Simulation summary

According to DFT (r2SCAN), Cs2SnPbSe6 (space group P1) (+1% biaxial strain in the (001) plane) has a longest Se bond length in the first coordination shell of 2.841 Å.